Simulation summary

Compound	Space group	Theory	Result	experiment
Cu2Br13	P-1	r²SCAN+rVV10	mean field temperature 132 K; Curie Weiss temperature 126 K; magnon bandwidth 269 meV; fastest magnon speed 3.4 km/s	-
silver copper rhodium oxide (AgCuRhO4)	Imma	r2SCAN	mean field temperature 274 K; Curie Weiss temperature 203 K; magnon bandwidth 255 meV	-
strontium calcium manganese selenide (SrCaMnSe3)	Cmcm	r2SCAN	mean field temperature 208 K; Curie Weiss temperature -275 K; magnon bandwidth 26 meV; fastest magnon speed 16 km/s; slowest magnon speed 0.55 km/s	-
calcium iron phosphide (CaFeP)	P4/nmm	r2SCAN	mean field temperature 1750 K; Curie Weiss temperature 1750 K; magnon bandwidth 520 meV	-
strontium iron fluoride (SrFeF5)	Immm	r²SCAN+U	mean field temperature 198 K; Curie Weiss temperature -204 K; magnon bandwidth 20 meV; fastest magnon speed 12 km/s	-
Cs2ReCl6	Fm-3m	r²SCAN+rVV10	mean field temperature 15 K; Curie Weiss temperature -44 K; magnon bandwidth 5.1 meV; fastest magnon speed 3.9 km/s	Curie-Weiss temperature = -45 K (magnetic susceptibility)
W2CoPt intermetallic	I4/mmm	r2SCAN	mean field temperature 251 K; Curie Weiss temperature -160 K; magnon bandwidth 293 meV	-
Sr2LaIrO6	R-3	r2SCAN	mean field temperature 157 K; Curie Weiss temperature 157 K; magnon bandwidth 56 meV	-